First-principles data

Q: What does BLYP give for Ru$_{6}$ZrSi$_{6}$ (space group P6/mmm) (remark: doubtful)?
A: The total magnetic moment is 0.00 μB per formula unit.